Calculated properties

Task: estimate the rev-vdW-DF2 result for SiP (silicon phosphide) (R3m).
Answer: cell volume V (hexagonal axes, Z = 6) 244.0 Å³ and volume per atom 20.34 Å³

Q: What does HSE03+SOC give for MgSc2Cu (P4/mmm)?
A: The cell volume V is 82.34 Å³ and the number of formula units Z is 1.

Task: estimate the r2SCAN+rVV10 result for the sodium thallium neptunium sulfide NaTlNpS3 (P21/m).
Answer: cell volume V (Z = 2) 299.8 Å³

Task: estimate the GGA-PBEsol result for the zirconium vanadium carbide ZrV2C2 (Immm).
Answer: cell volume V (Z = 2) 120.5 Å³ and volume per atom 12.05 Å³

Task: estimate the r2SCAN meta-GGA result for the calcium niobium nitride CaNbN2 (R-3m).
Answer: cell volume V (hexagonal axes) 145.1 Å³, number of formula units Z 3 and volume per atom 12.09 Å³

Task: estimate the r2SCAN meta-GGA result for TcP2O7 (C2/c).
Answer: cell volume V 465.6 Å³ and number of formula units Z 4

Task: estimate the GGA-PBEsol result for intermetallic Mn3FeAg2Al6 (I4mm).
Answer: cell volume V (Z = 2) 324.3 Å³

Task: estimate the r2SCAN meta-GGA result for the titanium tantalum tungsten silicide TiTaW2Si2 (Fmm2).
Answer: cell volume V (24 atoms) 358.1 Å³ and volume per atom 14.92 Å³

Q: What does GGA-PBEsol give for BeHg4Te5 (Cm)?
A: The cell volume V (20 atoms) is 642.0 Å³.

Q: What does PBE+D3 give for In3NAs2 (Imm2)?
A: The cell volume V is 288.3 Å³ and the number of formula units Z is 2.

Task: estimate the r2SCAN meta-GGA result for Na2MgZrSeS3 (P1).
Answer: cell volume V 332.0 Å³ and number of formula units Z 2

Q: What does PET-MAD-S 1.6 (machine-learned potential) give for Mg2Hg2SSe3 (P3m1)?
A: The cell volume V is 217.2 Å³ and the number of formula units Z is 1.